DFT results

We ran r2SCAN, for the best-conducting or the mean polarisation on Ba₃Ru₂O₉ in #166 (wavelength: 633, thickness: 10) (remark: above a zero of ε1 at 0.64 eV that is too damped to count) and found that its E_pl of the lowest plasmon mode (best-conducting or average polarization) is 7.12 eV.